We ran r²SCAN on monoclinic Na2H2Se in C2/c and found that its electron density of states mass is 0.55 m_e, its effective density of conduction states at 300 K is 1e+19 per cm³, its distance to the next conduction band is 1.59 eV, its hole mass is 2.4 m_e, its hole density of states mass is 6.1 m_e and its effective density of valence states at 300 K is 3.8e+20 per cm³.

When monoclinic CsTlBeBr4 in P21/m is calculated with r2SCAN+rVV10, the electron density of states mass is 1.1 m_e, the effective density of conduction states at 300 K is 3e+19 per cm³, the distance to the next conduction band is 0.08 eV, the hole mass is 1.4 m_e, the hole density of states mass is 2.8 m_e and the effective density of valence states at 300 K is 1.2e+20 per cm³.

When CaSe2O5 in C2/c is calculated with r²SCAN, the electron density of states mass is 5.2 m_e, the effective density of conduction states at 300 K is 3e+20 per cm³, the distance to the next conduction band is 0.30 eV, the hole mass is 4.4 m_e, the hole density of states mass is 6.8 m_e and the effective density of valence states at 300 K is 4.5e+20 per cm³.

We ran r2SCAN+rVV10 on trigonal CsTlTcCl6 in P-31c and found that its electron density of states mass is 8.8 m_e, its effective density of conduction states at 300 K is 6.5e+20 per cm³, its distance to the next conduction band of its spin is 0.00 eV, its hole mass is 13 m_e, its hole density of states mass is 10 m_e and its effective density of valence states at 300 K is 8.2e+20 per cm³.

We ran r²SCAN on monoclinic Ba2SrUO6 in P21/c and found that its electron density of states mass is 34 m_e, its effective density of conduction states at 300 K is 5e+21 per cm³, its distance to the next conduction band is 0.00 eV, its hole mass is 3.4 m_e, its hole density of states mass is 7.5 m_e and its effective density of valence states at 300 K is 5.1e+20 per cm³.

We ran r²SCAN on orthorhombic Rb2TeOF4 in Cmcm and found that its electron density of states mass is 2.8 m_e, its effective density of conduction states at 300 K is 1.2e+20 per cm³, its distance to the next conduction band is 0.21 eV, its hole mass is 25 m_e, its hole density of states mass is 33 m_e and its effective density of valence states at 300 K is 4.7e+21 per cm³.

When tetragonal HgFe2S2 in I4/mmm is calculated with r2SCAN+rVV10, the electron density of states mass is 3.3 m_e, the effective density of conduction states at 300 K is 1.5e+20 per cm³, the distance to the next conduction band of its spin is 0.03 eV, the hole mass is 0.79 m_e, the hole density of states mass is 0.81 m_e and the effective density of valence states at 300 K is 1.8e+19 per cm³.

We ran r2SCAN+U on orthorhombic SrZnNi2F8 in Cmmm and found that its electron density of states mass is 19 m_e, its effective density of conduction states at 300 K is 2.1e+21 per cm³, its distance to the next conduction band of its spin is 0.01 eV, its hole mass is 10 m_e, its hole density of states mass is 16 m_e and its effective density of valence states at 300 K is 1.7e+21 per cm³.

We ran r2SCAN+rVV10 on monoclinic FrKTe5 in Cm and found that its electron density of states mass is 1.4 m_e, its effective density of conduction states at 300 K is 4.3e+19 per cm³, its distance to the next conduction band is 0.51 eV, its hole mass is 0.40 m_e, its hole density of states mass is 0.45 m_e and its effective density of valence states at 300 K is 7.6e+18 per cm³.

We ran r²SCAN on monoclinic Ba5Bi5O13 in C2 and found that its electron density of states mass is 1.2 m_e, its effective density of conduction states at 300 K is 3.3e+19 per cm³, its distance to the next conduction band is 0.21 eV, its hole mass is 0.53 m_e, its hole density of states mass is 0.57 m_e and its effective density of valence states at 300 K is 1.1e+19 per cm³.

When cobaltite (cobalt sulfarsenide) is calculated with r²SCAN, the electron density of states mass is 4.6 m_e, the effective density of conduction states at 300 K is 2.4e+20 per cm³, the distance to the next conduction band is 0.02 eV, the hole mass is 0.63 m_e, the hole density of states mass is 2.4 m_e and the effective density of valence states at 300 K is 9.2e+19 per cm³.

We ran r2SCAN+rVV10 on tetragonal Cs2IF in P4/nmm and found that its electron density of states mass is 0.41 m_e, its effective density of conduction states at 300 K is 6.5e+18 per cm³, its distance to the next conduction band is 0.18 eV, its hole mass is 4.3 m_e, its hole density of states mass is 9.6 m_e and its effective density of valence states at 300 K is 7.5e+20 per cm³.

When triclinic FeS2O6 (iron(II) dithionate) in P-1 is calculated with r2SCAN+U, the electron density of states mass is 7.6 m_e, the effective density of conduction states at 300 K is 5.2e+20 per cm³, the distance to the next conduction band of its spin is 0.08 eV, the hole density of states mass is 21 m_e, the effective density of valence states at 300 K is 2.4e+21 per cm³ and the distance to the next valence band of its spin is 0.10 eV.

We ran r2SCAN+rVV10 on tetragonal Ba5Hf4S13 in I4/mmm and found that its electron density of states mass is 0.71 m_e, its effective density of conduction states at 300 K is 1.5e+19 per cm³, its distance to the next conduction band is 0.00 eV, its hole mass is 1.7 m_e, its hole density of states mass is 3.5 m_e and its effective density of valence states at 300 K is 1.7e+20 per cm³.

When monoclinic LiCaPuF8 in C2 is calculated with r²SCAN, the electron density of states mass is 15 m_e, the effective density of conduction states at 300 K is 1.5e+21 per cm³, the distance to the next conduction band of its spin is 0.22 eV, the distance to the conduction bottom of the other spin is 0.89 eV, the hole mass is 23 m_e and the hole density of states mass is 12 m_e.

When RbK3(O2)4 in I4/mmm is calculated with r²SCAN, the electron density of states mass is 5.6 m_e, the effective density of conduction states at 300 K is 3.3e+20 per cm³, the distance to the next conduction band of its spin is 0.15 eV, the hole mass is 4.2 m_e, the hole density of states mass is 4.6 m_e and the effective density of valence states at 300 K is 2.5e+20 per cm³.